Simulation summary

Y8RhAg2 (C2/m) | r2SCAN meta-GGA | zz component of the Rh electric-field-gradient tensor in its principal axis system: -6.67 ×10²¹ V/m² | (Vxx − Vyy)/Vzz at the Rh site: 0.40 | zz component of the Ag electric-field-gradient tensor in its principal axis system: -8.99 ×10²¹ V/m² | (Vxx − Vyy)/Vzz at the Ag site: 0.53
SrCaNi8Sn4 (I422), +0.8% biaxial strain in the (110) plane | MS-B86bl | average DOS within approximately ±0.4 eV of the Fermi level: 0.722 states/eV per atom
Na4SnPb3Br12 (I4/m) | DFT (PBEsol) | computed lowest direct bandgap: 1.446 eV
La6PtSb2 (P-62m, hexagonal) | r2SCAN+rVV10 | net μ_spin (SOC): 0.81 μB per formula unit
KRhPbH6 (F-43m, cubic) | HSE06 hybrid DFT | computed smallest direct band-gap energy Eg,dir: 3.01 eV | computed electronic band gap Eg with SOC included: 2.29 eV | computed minimum direct band gap with spin-orbit coupling: 2.94 eV
Zn6SSeTe4 (P3m1, trigonal) | r2SCAN meta-GGA | frequency of the lowest Γ-point optical mode (negative values denote imaginary frequencies): 28.25 1/cm | orientation-averaged phonon thermal conductivity at room temperature: 6.989 W m⁻¹ K⁻¹ | phonon thermal conductivity perpendicular to the c-axis at room temperature: 7.596 W m⁻¹ K⁻¹ | κl,avg (300 K, no isotope scattering): 7.168 W m⁻¹ K⁻¹
γ-germanium nitride, at 600 K | r2SCAN meta-GGA | lattice thermal conductivity κL: 22 W m⁻¹ K⁻¹ | κL (isotopically pure): 22 W m⁻¹ K⁻¹ | lattice contribution to the thermal conductivity with 100 nm grains: 11 W m⁻¹ K⁻¹ | phonon thermal diffusivity: 5.8 mm²/s | ρc_v: 3.72 MJ/(m³ K) | heat-capacity-weighted anharmonic phonon linewidth as a percentage of frequency: 1.7
SrMg(SO4)2 (R-3) | r2SCAN meta-GGA | energy above the convex hull: 20 meV atom⁻¹ | cohesive energy (E_coh): 4.93 eV/atom | density: 3.58 g/cm³
CaGa6Te10 (C2) | r2SCAN+rVV10 | occupied Te 5p band center relative to the valence band maximum: -2.36 eV
K5Np2F12 (C2/m, monoclinic) | r2SCAN meta-GGA | magnitude of the spin contribution to the neptunium magnetic moment in the presence of SOC: 2.90 μ_B | net μ_spin (SOC): 6.74 μB per formula unit
Ca2Lu2CSb2 (I4/mmm, tetragonal) | HSE06 hybrid DFT | computed Eg: 0.00 eV
Hf4In5Al2 (P2/m) | r2SCAN meta-GGA | computed Eg: 0.00 eV
EuPdPb2 (Cmcm, orthorhombic) | r2SCAN meta-GGA | maximum sphere-projected spin moment: 6.88 μ_B
Tm2S3 (thulium(III) sulfide) (P2_1/m, monoclinic) | DD-RSH-CAM (remark: 4f levels left out) | computed Eg: 2.27 eV [observed: Tm2S3 (cubic): band gap = 2.43 eV]
TiPtSe4 (P2/m), on the lattice of TiPtS4 | rev-vdW-DF2 | average DOS within approximately ±0.2 eV of the Fermi level: 0.317 states/eV per atom
KPu2F8 (C2/m, monoclinic) | r2SCAN meta-GGA | formation energy per atom: -3.91 eV/atom
Y2Zn2GeSi (Pmmn, orthorhombic) | r2SCAN meta-GGA | closest Zn–Si contact distance: 2.34 Å | closest Zn–Ge contact distance: 2.39 Å | closest Y–Zn contact distance: 3.09 Å
AgCdAlTe3 (Cm, monoclinic), cadmium vacancy | r2SCAN+rVV10 with HSE06 band edges (remark: further charges may be stable) | (−/2−) thermodynamic transition level above the valence band edge: 0.43 eV | (−/2−) thermodynamic transition level below the conduction band edge: 0.90 eV
NbZr2C (Cmcm), +3% biaxial strain in the (010) plane, other dimensions held | DFT (PBEsol) | frequency of the lowest Γ-point optical mode (negative values denote imaginary frequencies): 43.21 1/cm
Tl4GeS4 (Cc, monoclinic) | r2SCAN+rVV10 | closest Ge–S contact distance: 2.21 Å | closest Tl–S contact distance: 2.93 Å
RbCdSbF6 (P3, trigonal) | r2SCAN meta-GGA | computed Eg: 4.38 eV
K2InGaF6 (R-3, rhombohedral) | r2SCAN meta-GGA | average K Bader charge: 0.90 e | average In Bader charge: 0.96 e | average Ga Bader charge: 2.18 e | average F Bader charge: -0.82 e
ordered ZnGa0.8Al0.2 (P4/mmm, tetragonal), start: r²SCAN | G₀W₀@r2SCAN | τe at 2 eV (G₀W₀): 16.6 fs | electron inelastic mean free path λ at 2 eV in the G0W0 approximation: 24.4 nm | hot-hole lifetime at 2 eV (G0W0): 10.2 fs | inelastic mean free path (IMFP) of 2 eV holes from G₀W₀: 13.5 nm | electron inelastic mean free path λ at 5 eV in the G0W0 approximation: 5.3 nm
Ca3Ga2Sn2SiO12 (I4_1/acd, tetragonal), (110)-oriented surface | r2SCAN meta-GGA (remark: may be polar) | surface formation energy: 1.71 J/m²
CaTi2SnO6 (Amm2, orthorhombic), at 600 K | r2SCAN meta-GGA | median free path of the heat carriers: 8.1 nm | median vg of heat-carrying phonons: 3.0 km s⁻¹ | thermal-conductivity-weighted median phonon lifetime: 3.2 ps
YHf2Fe9 (R-3m, rhombohedral) | r2SCAN meta-GGA | minimum Fe–Fe interatomic distance: 2.45 Å | closest Hf–Fe contact distance: 2.87 Å | closest Y–Fe contact distance: 2.89 Å
Pb2CrF6 (P-1, triclinic) | r2SCAN+U | electron effective mass m* along a direction tilted 21° from the reciprocal axis b*: 1.1 mₑ | electron effective mass m* along a direction tilted 15° from the reciprocal axis a*: 1.2 mₑ | effective electron mass at 14° to the c direction: 2.2 mₑ
Y3Co7B2 (R-3m, rhombohedral) | r2SCAN meta-GGA | 4d-projected local density of states at the Fermi level per eV per yttrium atom: 0.21 | 3d-projected local density of states at the Fermi level per eV per cobalt atom: 0.40 | 2p-projected local density of states at the Fermi level per eV per boron atom: 0.099
NiNb3(PO4)6 (P1, triclinic) | r2SCAN+U | zz component of the Ni electric-field-gradient tensor in its principal axis system: -10.9 ×10²¹ V/m² | (Vxx − Vyy)/Vzz at the Ni site: 0.19 | size of the Ni NMR quadrupolar coupling CQ: 42.6 MHz | highest nuclear quadrupole resonance frequency of nickel: 21.4 MHz
Ca3ZnO4 (Pmn21), neutral O vacancy (site 2 of 3), 32-atom cell | r2SCAN-L | computed widest DOS gap near the Fermi level EF: 1.643 eV | computed HOMO-LUMO gap: 1.643 eV
NiP2S6 (C2, monoclinic) | HSE06 hybrid DFT | computed Eg: 0.99 eV
Y3Ir2Ge4 (C2/m, monoclinic) | r2SCAN meta-GGA | occupation n_4p per Ge atom: 2.9 | barycentre of the filled part of the Ge 4p band referenced to the Fermi energy: -3.35 eV